Simulation summary

Crystal  Theory  Remark  Result
Nb0.7La0.3O2.2/4H-SiC gate stack  r2SCAN with hybrid band edges  a learned potential made the glass; this method failed a lab check: barrier for electrons  conduction-band offset ΔEc (barrier for electrons) -0.07 eV
Mo3Si on a Ge (110) substrate  r2SCAN with HSE06 band edges  -  ΦBn 0.46 eV; ΦBp 0.20 eV
Zr5Si3 on a Si (100) substrate, with segregated S  r2SCAN with HSE06 band edges  this method failed its lab check  ΦBn 0.30 eV; ΦBp 0.82 eV
R-3m PdCoO2(01-12) on P-3m1 CaMg2N2(0001)  r2SCAN+rVV10 with HSE06 band edges  this method failed a lab check: a barrier's change between two metals on one substrate  ΦBn 2.65 eV; ΦBp 0.659 eV
LiCl (001) (rock salt structure)/Al3Sc (111) interface  r2SCAN+rVV10 with HSE06 band edges  -  ΦBn 3.48 eV
Pmmn Ag3Sn(100) on F-43m BAs(111)A, fit 2  r2SCAN+rVV10 with HSE06 band edges  this method failed a lab check: a barrier's change between two metals on one substrate  ΦBn 1.30 eV; ΦBp 0.452 eV
Pmmn TaNi3(010) on F-43m BAs(100), fit 2  r2SCAN+rVV10 with HSE06 band edges  this method failed a lab check: a barrier's change between two metals on one substrate  ΦBn 1.26 eV; ΦBp 0.497 eV
YCu5 on a H-terminated diamond (100) substrate  r2SCAN with HSE06 band edges  this method failed its lab check  ΦBn 3.75 eV; ΦBp 1.54 eV
ZrGe2 on a SiGe (110) substrate  r2SCAN with HSE06 band edges  -  ΦBn 0.70 eV; ΦBp 0.33 eV
P63/mmc RhTe(10-10) on R-3c InF3(01-12)  r2SCAN+rVV10 with HSE06 band edges  this method failed a lab check: a barrier's change between two metals on one substrate  ΦBn 1.02 eV; ΦBp 5.41 eV
SrSi on Si(110), with segregated S  r2SCAN with HSE06 band edges  this method failed its lab check  ΦBn 0.54 eV; ΦBp 0.58 eV
GaN (11−20) (wurtzite structure)/Sr (111) interface  r2SCAN+rVV10 with HSE06 band edges  -  ΦBn 1.17 eV
hexagonal Pm (0001) on tetragonal Cu2ZnGeSe4 (101)  r2SCAN+rVV10 with HSE06 band edges  this method failed a lab check: a barrier's change between two metals on one substrate; 4f levels left out  ΦBn -0.02 eV; ΦBp 0.82 eV
IrSi on a Si (100) substrate, with segregated H  r2SCAN with HSE06 band edges  this method failed its lab check  ΦBn 0.64 eV; ΦBp 0.48 eV
hexagonal Co (0001) on rhombohedral MgTiO3 (0001)  r2SCAN+rVV10 with HSE06 band edges  this method failed a lab check: a barrier's change between two metals on one substrate  ΦBn 1.95 eV; ΦBp 3.31 eV
cubic LaTe (100) on grossite CaAl4O7 (100)  r2SCAN+rVV10 with HSE06 band edges  this method failed a lab check: a barrier's change between two metals on one substrate  ΦBn 0.29 eV; ΦBp 5.59 eV